Calculated properties

Crystal, Symmetry, measured, Method, Result
Pd12Ga3Sb, "P4/mmm, No. 123", -, r²SCAN, hull distance 50 meV atom⁻¹; cohesive energy of the solid 4.21 eV atom⁻¹; Fermi-level density of states 0.69 per eV per atom; Sommerfeld parameter γ from the bare DOS at E_F 25.9 mJ/(mol K²); density ρ 11.09 g/cm3; E_form (SOC) -0.437 eV atom⁻¹
Y5Sc5Sn6, "Amm2, No. 38", -, r²SCAN, hull distance 4 meV atom⁻¹; cohesive energy of the solid 4.59 eV atom⁻¹; Fermi-level density of states 0.51 per eV per atom; Sommerfeld parameter γ from the bare DOS at E_F 19.2 mJ/(mol K²); density ρ 5.55 g/cm3; E_form (SOC) -0.820 eV atom⁻¹
NiTeF2, R-3m, -, r2SCAN+U+rVV10, hull distance 240 meV atom⁻¹; Fermi-level density of states 0.23 per eV per atom; Sommerfeld parameter γ from the bare DOS at E_F 2.16 mJ/(mol K²); density ρ 5.00 g/cm3; E_form (SOC) -1.484 eV atom⁻¹
Mg4ZrNb3N8, "R-3m, No. 166", -, r²SCAN, hull distance 84 meV atom⁻¹; cohesive energy of the solid 5.69 eV atom⁻¹; Fermi-level density of states 0.26 per eV per atom; Sommerfeld parameter γ from the bare DOS at E_F 9.8 mJ/(mol K²); density ρ 5.63 g/cm3
Y3Ni8Rh, "R-3m, No. 166", -, r²SCAN, hull distance 5 meV atom⁻¹; cohesive energy of the solid 4.99 eV atom⁻¹; Fermi-level density of states 0.72 per eV per atom; Sommerfeld parameter γ from the bare DOS at E_F 20.4 mJ/(mol K²); density ρ 8.02 g/cm3
PtAg2Au2, "P-1, No. 2", -, r²SCAN, hull distance 35 meV atom⁻¹; cohesive energy of the solid 3.69 eV atom⁻¹; Fermi-level density of states 0.27 per eV per atom; Sommerfeld parameter γ from the bare DOS at E_F 3.15 mJ/(mol K²); density ρ 15.77 g/cm3; E_form (SOC) -0.029 eV atom⁻¹
ScTl, "P4/mmm, No. 123", -, r²SCAN, hull distance 0.0 meV atom⁻¹; cohesive energy of the solid 3.41 eV atom⁻¹; Fermi-level density of states 0.59 per eV per atom; Sommerfeld parameter γ from the bare DOS at E_F 2.78 mJ/(mol K²); density ρ 9.03 g/cm3; E_form (SOC) -0.407 eV atom⁻¹
SrRhAuGa2, "P4/nmm, No. 129", -, r²SCAN, hull distance 15 meV atom⁻¹; cohesive energy of the solid 3.98 eV atom⁻¹; Fermi-level density of states 0.43 per eV per atom; Sommerfeld parameter γ from the bare DOS at E_F 5.00 mJ/(mol K²); density ρ 8.67 g/cm3; E_form (SOC) -0.721 eV atom⁻¹
Sc4SnC2S, "P-6m2, No. 187", -, r²SCAN, hull distance 5 meV atom⁻¹; cohesive energy of the solid 5.86 eV atom⁻¹; Fermi-level density of states 0.19 per eV per atom; Sommerfeld parameter γ from the bare DOS at E_F 3.60 mJ/(mol K²); density ρ 4.37 g/cm3; E_form (SOC) -1.164 eV atom⁻¹
Y2MnB6, "Pbam, No. 55", -, r²SCAN, hull distance 19 meV atom⁻¹; cohesive energy of the solid 6.03 eV atom⁻¹; Fermi-level density of states 0.19 per eV per atom; Sommerfeld parameter γ from the bare DOS at E_F 4.05 mJ/(mol K²); density ρ 5.23 g/cm3
CaAgAu2Ga, "I-4m2, No. 119", -, r²SCAN, hull distance 79 meV atom⁻¹; cohesive energy of the solid 3.39 eV atom⁻¹; Fermi-level density of states 0.34 per eV per atom; Sommerfeld parameter γ from the bare DOS at E_F 4.05 mJ/(mol K²); density ρ 9.72 g/cm3; E_form (SOC) -0.474 eV atom⁻¹
Mn2MoO6, P42/mnm, -, r2SCAN+U, hull distance 41 meV atom⁻¹; Fermi-level density of states 0.18 per eV per atom; Sommerfeld parameter γ from the bare DOS at E_F 3.78 mJ/(mol K²); density ρ 5.39 g/cm3
SrCrN2, "Cmce, No. 64", -, r²SCAN, hull distance 92 meV atom⁻¹; cohesive energy of the solid 4.66 eV atom⁻¹; Fermi-level density of states 0.14 per eV per atom; Sommerfeld parameter γ from the bare DOS at E_F 1.36 mJ/(mol K²); density ρ 4.77 g/cm3
Ti4Mn3Co, "P4/mmm, No. 123", -, r²SCAN, hull distance 4 meV atom⁻¹; cohesive energy of the solid 4.35 eV atom⁻¹; Fermi-level density of states 0.64 per eV per atom; Sommerfeld parameter γ from the bare DOS at E_F 12.16 mJ/(mol K²); density ρ 6.42 g/cm3
VMo3Se8, "P-6m2, No. 187", -, r2SCAN+rVV10, hull distance 3 meV atom⁻¹; cohesive energy of the solid 4.49 eV atom⁻¹; Fermi-level density of states 0.05 per eV per atom; Sommerfeld parameter γ from the bare DOS at E_F 1.3 mJ/(mol K²); density ρ 6.50 g/cm3
Co5Ni2Rh, "Pmmn, No. 59", -, r²SCAN, hull distance 11 meV atom⁻¹; cohesive energy of the solid 4.81 eV atom⁻¹; Fermi-level density of states 0.55 per eV per atom; Sommerfeld parameter γ from the bare DOS at E_F 10.48 mJ/(mol K²); density ρ 9.62 g/cm3
LaAg2GeSi, "I4mm, No. 107", -, r²SCAN, hull distance 0.0 meV atom⁻¹; cohesive energy of the solid 4.14 eV atom⁻¹; Fermi-level density of states 0.24 per eV per atom; Sommerfeld parameter γ from the bare DOS at E_F 2.85 mJ/(mol K²); density ρ 7.44 g/cm3
Zr4SnSb7, "Pm, No. 6", -, r²SCAN, hull distance 0.0 meV atom⁻¹; cohesive energy of the solid 4.28 eV atom⁻¹; Fermi-level density of states 0.27 per eV per atom; Sommerfeld parameter γ from the bare DOS at E_F 7.6 mJ/(mol K²); density ρ 7.65 g/cm3; E_form (SOC) -0.623 eV atom⁻¹
Zr6NiBi2, P-62m, -, r²SCAN, hull distance 0.0 meV atom⁻¹; cohesive energy of the solid 5.26 eV atom⁻¹; Fermi-level density of states 0.72 per eV per atom; Sommerfeld parameter γ from the bare DOS at E_F 15.39 mJ/(mol K²); density ρ 8.53 g/cm3; E_form (SOC) -0.418 eV atom⁻¹
La6Pt3C, "P2_1/c, No. 14", -, r²SCAN, hull distance 55 meV atom⁻¹; cohesive energy of the solid 5.63 eV atom⁻¹; Fermi-level density of states 0.85 per eV per atom; Sommerfeld parameter γ from the bare DOS at E_F 20.0 mJ/(mol K²); density ρ 8.47 g/cm3; E_form (SOC) -0.791 eV atom⁻¹
Ti5NbRh4, "P4/mmm, No. 123", -, r²SCAN, hull distance 50 meV atom⁻¹; cohesive energy of the solid 5.82 eV atom⁻¹; Fermi-level density of states 0.95 per eV per atom; Sommerfeld parameter γ from the bare DOS at E_F 22.3 mJ/(mol K²); density ρ 8.11 g/cm3
LaMn4B4, "P2/c, No. 13", -, r²SCAN, hull distance 83 meV atom⁻¹; cohesive energy of the solid 4.96 eV atom⁻¹; Fermi-level density of states 0.48 per eV per atom; Sommerfeld parameter γ from the bare DOS at E_F 10.26 mJ/(mol K²); density ρ 6.31 g/cm3
FeZrTe2, "Pmna, No. 53", -, r2SCAN+rVV10, hull distance 171 meV atom⁻¹; cohesive energy of the solid 4.60 eV atom⁻¹; Fermi-level density of states 0.48 per eV per atom; Sommerfeld parameter γ from the bare DOS at E_F 4.52 mJ/(mol K²); density ρ 6.51 g/cm3; E_form (SOC) -0.614 eV atom⁻¹
YNi5Sb3, "Cmcm, No. 63", -, r²SCAN, hull distance 79 meV atom⁻¹; cohesive energy of the solid 4.26 eV atom⁻¹; Fermi-level density of states 0.57 per eV per atom; Sommerfeld parameter γ from the bare DOS at E_F 11.97 mJ/(mol K²); density ρ 8.27 g/cm3; E_form (SOC) -0.361 eV atom⁻¹
MgAg4Zn2Ga2, C2/m, -, r²SCAN, hull distance 52 meV atom⁻¹; cohesive energy of the solid 2.45 eV atom⁻¹; Fermi-level density of states 0.26 per eV per atom; Sommerfeld parameter γ from the bare DOS at E_F 5.58 mJ/(mol K²); density ρ 8.11 g/cm3
Zr4Co3Ir, Pmmm, -, r²SCAN, hull distance 0.0 meV atom⁻¹; cohesive energy of the solid 5.99 eV atom⁻¹; Fermi-level density of states 0.58 per eV per atom; Sommerfeld parameter γ from the bare DOS at E_F 10.96 mJ/(mol K²); density ρ 9.00 g/cm3; E_form (SOC) -0.486 eV atom⁻¹
KTl4Np3O12, "Im-3m, No. 229", -, r²SCAN, hull distance 37 meV atom⁻¹; cohesive energy of the solid 5.09 eV atom⁻¹; Fermi-level density of states 0.73 per eV per atom; Sommerfeld parameter γ from the bare DOS at E_F 34.6 mJ/(mol K²); density ρ 8.73 g/cm3; E_form (SOC) -2.267 eV atom⁻¹
Sc3IrC4, C2/m, -, r²SCAN, hull distance 0.0 meV atom⁻¹; cohesive energy of the solid 6.83 eV atom⁻¹; Fermi-level density of states 0.17 per eV per atom; Sommerfeld parameter γ from the bare DOS at E_F 3.20 mJ/(mol K²); density ρ 6.71 g/cm3; E_form (SOC) -0.625 eV atom⁻¹
Sc5Rh2PdIn2, P4/mbm, -, r²SCAN, hull distance 111 meV atom⁻¹; cohesive energy of the solid 4.73 eV atom⁻¹; Fermi-level density of states 0.64 per eV per atom; Sommerfeld parameter γ from the bare DOS at E_F 15.0 mJ/(mol K²); density ρ 6.30 g/cm3
Ba2AsSe4, "P2_1/m, No. 11", -, r2SCAN+rVV10, hull distance 71 meV atom⁻¹; cohesive energy of the solid 4.03 eV atom⁻¹; Fermi-level density of states 0.36 per eV per atom; Sommerfeld parameter γ from the bare DOS at E_F 5.88 mJ/(mol K²); density ρ 5.24 g/cm3
Zr2FeAl3, R-3m, -, r²SCAN, hull distance 6 meV atom⁻¹; cohesive energy of the solid 4.97 eV atom⁻¹; Fermi-level density of states 0.74 per eV per atom; Sommerfeld parameter γ from the bare DOS at E_F 10.38 mJ/(mol K²); density ρ 5.20 g/cm3
C14 VBe2, "P6_3/mmc, No. 194", density = 3.834 g/cm³ (X-ray density), r²SCAN, hull distance 0.0 meV atom⁻¹; cohesive energy of the solid 4.34 eV atom⁻¹; Fermi-level density of states 0.53 per eV per atom; Sommerfeld parameter γ from the bare DOS at E_F 3.75 mJ/(mol K²); density ρ 3.94 g/cm3